{"compound": "CdAlInS2Te2", "space_group": "C2, no. 5", "method": "PET-OMat-S (machine-learned potential)", "unit cell volume [Å³]": 425.7, "number of formula units Z": 2}
{"compound": "KScO2", "space_group": "R-3m, no. 166", "method": "HSE06 hybrid DFT", "volume of the unit cell (hexagonal axes) [Å³]": 164.0, "number of formula units Z": 3}
{"compound": "CaZn2PBr3", "space_group": "Pm, no. 6", "method": "DFT (PBEsol)", "cell volume V [Å³]": 185.4, "number of atoms in the cell": 7}
{"compound": "Cs2Na2HgSb2", "space_group": "R-3m, no. 166", "method": "r2SCAN meta-GGA", "volume of the conventional unit cell (hexagonal axes, Z = 3) [Å³]": 947.6}